Calculated properties

Formula	Symmetry	Functional	Result
CaAg₂CuF₆	P2₁/c, No. 14	r²SCAN	minimum Cu–F interatomic distance 1.92 Å; minimum Ca–F interatomic distance 2.22 Å; minimum Ag–F interatomic distance 2.35 Å
MnFe₃	Pmm2, No. 25	r²SCAN	shortest Fe–Fe distance 2.49 Å; shortest Mn–Mn distance 2.49 Å
RaRhF5	Immm	r²SCAN	minimum Rh–F interatomic distance 1.96 Å; minimum Ra–F interatomic distance 2.87 Å
ScNbRh6	P-6m2	r²SCAN	shortest Rh–Rh distance 2.71 Å; minimum Nb–Rh interatomic distance 2.73 Å; minimum Sc–Rh interatomic distance 2.74 Å